{"compound": "GaAlS3", "space_group": "Cc", "method": "r2SCAN", "mass per unit volume [g/cm^3]": 2.92, "energy relative to competing phases [meV per atom]": 9, "cohesive energy [eV/atom]": 4.08}
{"compound": "Ta5Sr3O15", "space_group": "P4/mmm", "method": "r2SCAN", "mass per unit volume [g/cm^3]": 7.47, "energy relative to competing phases [meV per atom]": 24, "cohesive energy [eV/atom]": 7.07, "D(EF) [per eV per atom]": 0.17}